DFT results

We ran r2SCAN with HSE06 band edges on Vac_Se in Cu₂TiSe₃ in C2/m (site 4i at 0.42 0 0.64) and found that its zero-phonon line (ZPL) for electron capture at q = +2 is 0.44 eV, its Franck–Condon shift for electron capture at charge +2 is 0.14 eV, its average phonon energy for electron capture in charge state +2 is 18 meV, its lower bound to the Huang-Rhys S factor for electron capture at a centre in charge state +2 is 7.6, its classical electron capture barrier ΔE_b (initial charge +2) is 0.17 eV and its photoluminescence peak energy for radiative recombination of a conduction-band electron with the defect in charge state +2 is 0.30 eV.